Simulation summary

We ran LAK on GeSiC₂ (P-4m2) and found that its heat of formation is 0.05 eV per atom.
When BiCl3 (P21/c) is calculated with r2SCAN+D4, the heat of formation is -1.17 eV per atom. As measured, BiCl3 (phase not stated) has a formation enthalpy of -379.1 kJ/mol (298 K).
When YZn₅ (P6/mmm) is calculated with r2SCAN meta-GGA, the heat of formation is -0.34 eV per atom.
We ran r2SCAN meta-GGA on Sr₂NiIrO₆ (P4/m) and found that its heat of formation is -1.85 eV per atom.
When Cu₂IBr (P4/nmm) is calculated with HSE06+D3, the heat of formation is -0.30 eV per atom.
When K5Ag2Se2Cl3 (R-3m) is calculated with rev-vdW-DF2, the heat of formation is -1.41 eV per atom.
We ran r2SCAN+rVV10 on Rb₂HfF₆ (P-3m1) and found that its heat of formation is -3.74 eV per atom.
We ran r2SCAN+rVV10 on UO2(OH)2·2H2O (P21/c) and found that its heat of formation is -1.70 eV per atom.
When LiHgVO4 (I212121) is calculated with r2SCAN meta-GGA, the heat of formation is -1.90 eV per atom.
When NaCoMn₂O₆ (P1) is calculated with r2SCAN+U, the heat of formation is -1.77 eV per atom.
When Ti₂RuAl (P4/mmm) is calculated with GGA-PBEsol, the heat of formation is -0.50 eV per atom.
We ran PET-OMat-S (machine-learned potential) on CsKAgSbCl₆ (F-43m) and found that its heat of formation is -1.43 eV per atom.
When an isolated sheet of NbSTe (R3m) (1L) is calculated with vdW-DF-C09, the heat of formation is -0.74 eV per atom.
We ran GGA-PBE on K2TlBi (Fm-3m) and found that its heat of formation is -0.24 eV per atom.
When Si₄BiAs₅ (P-3m1) is calculated with r2SCAN+rVV10, the heat of formation is -0.04 eV per atom.
We ran r2SCAN+rVV10 on CaNi4Sn (Cmmm) and found that its heat of formation is -0.22 eV per atom.